crystal, space group, functional, remark, result
ScGdO3, R-3c, r2SCAN, -, "conventional cell volume (hexagonal axes, Z = 6) 378.6 Å³"
TaGaO4, P1, PET-MAD-S 1.6+D3(BJ) (machine-learned potential), -, unit-cell volume (Z = 4) 254.7 Å³
V2CrTe3, Cmcm, r2SCAN+rVV10, -, conventional cell volume (Z = 4) 545.8 Å³
Zn3Mg, Pmmn, r2SCAN, -, cell volume V 128.9 Å³; number of atoms in the cell 8; volume per atom 16.11 Å³
SnTaSe4, P2/m, PBE+D3(BJ), -, unit cell volume (Z = 1) 144.8 Å³; volume per atom 24.14 Å³
TiO2-II, -, vdW-DF-cx, -, cell volume V (Z = 4) 122.5 Å³
NbTaLi2O6, Imm2, PBEsol, -, cell volume V 246.0 Å³; number of formula units Z 2
VMg2O3, Immm, r2SCAN+U, -, unit cell volume 114.8 Å³; number of formula units Z 2
Al2GaN3, Immm, PET-MAD-S 1.6 (machine-learned potential), -, unit-cell volume (Z = 2) 103.4 Å³
AgI, P63mc, optB86b-vdW, -, conventional cell volume (8 atoms) 253.8 Å³
PdTa, P4/mmm, HSE06, -, conventional cell volume (2 atoms) 32.01 Å³
1T'-TaTe2, C2/m, r2SCAN+rVV10, -, unit cell volume (18 atoms) 480.6 Å³; volume per atom 26.70 Å³
GaS, Pnnm, PBEsol, -, unit cell volume 175.9 Å³; number of formula units Z 4
Cu2CdGeTe4, I-42m, PBEsol, -, conventional cell volume (16 atoms) 446.9 Å³
Cu2SrO2, I41/amd, optB86b-vdW, -, unit cell volume (Z = 4) 292.2 Å³
Hf2Ga2O7, C2/m, MACE-MPA-0 (machine-learned potential), -, conventional cell volume 279.0 Å³; number of formula units Z 2
WTa5N3, Cm, PET-OMAD-S (machine-learned potential), -, conventional cell volume (Z = 2) 232.2 Å³
MgSrBa2, F-43m, MACE-MPA-0 (machine-learned potential), -, cell volume 759.4 Å³; number of formula units Z 4
AuCsF6, R-3m, PBE0-1/3+SOC, -, "volume of the unit cell (hexagonal axes, 24 atoms) 470.5 Å³"
MnTiBa2Se6, P-3m1, r2SCAN, not the ground state, unit cell volume (10 atoms) 260.4 Å³
GaSc2YN4, R3m, PET-MAD-S 1.6+D3(BJ) (machine-learned potential), -, "volume of the conventional unit cell (hexagonal axes, 24 atoms) 274.8 Å³"
ScFeBi2O6, P21, r2SCAN, -, volume of the unit cell (20 atoms) 261.8 Å³; volume per atom 13.09 Å³
Ga2BaO4, P21, PBEsol, -, volume of the unit cell 436.2 Å³; number of atoms in the cell 28
SnSiO4, C2221, PBEsol, -, volume of the conventional unit cell 392.0 Å³; number of formula units Z 4; volume per atom 16.33 Å³